DFT results

C12H16N2 (P21/c) | r²SCAN+rVV10 | EFG Vzz (N) -8.32 ×10²¹ V/m² | asymmetry parameter of the electric field gradient at N 0.08 | N quadrupolar coupling constant CQ (absolute value) 4.11 MHz | max. NQR freq. (N) 3.17 MHz
Co2NiZnN (P4/mmm) | r²SCAN | net spin moment 0.6 μ_B/atom
HfGeO4 (I41/a) | r²SCAN+D3 | cell length a 4.845 Å | c-axis length 10.487 Å; vs experiment: a = 4.849 Å (scheelite, X-ray diffraction)
HfTi2Rh3 (P4/mmm) | r²SCAN | EFG Vzz (Hf) -16.0 ×10²¹ V/m² | asymmetry parameter of the electric field gradient at Hf 0.00 | Hf quadrupolar coupling constant CQ (absolute value) 1303 MHz | max. NQR freq. (Hf) 279 MHz | EFG Vzz (Ti) 0.93 ×10²¹ V/m² | asymmetry parameter of the electric field gradient at Ti 0.00
Ca2Cu3Al2 (C2/m) | r²SCAN | density of states at the Fermi level 0.44 per eV per atom
LiTlAgCl3 (P21/m) | HSE06 | calculated energy gap 4.1 eV
lead-tin yellow type I (Pb2SnO4) (P42/mbc), at 300 kelvin | r²SCAN | κph ∥ a 2.6 W/m-K | κL along b 2.6 W/m-K | κph ∥ c 4.7 W/m-K
amorphous In42Zn33Sn25 oxide | r²SCAN+rVV10 (remark: a learned potential made the glass) | ion-clamped dielectric constant 4.42 | relative permittivity εr (static) 16.9
ordered Cs0.5Li0.5BeI1.5Cl1.5 (P1) | r²SCAN+rVV10 | ΔHf -1.5 eV/atom
RbAg7Br12 (Im-3) | r²SCAN+rVV10 | local magnetic moment on Br 0.05 μ_B
RaPb5S6 (C2/m) | r²SCAN + SOC | valence-band spin-splitting energy 0.00 meV | valence-band spin-splitting coefficient α 0.00 eV Å | conduction band spin-splitting energy 0.00 meV | conduction band spin splitting parameter αc 0.00 eV Å
Ag2HgSiSe4 (I-42m), (001) surface, ending in half a plane of Ag over 2 Se | r²SCAN+rVV10 | surface energy per unit area 0.3 J m-2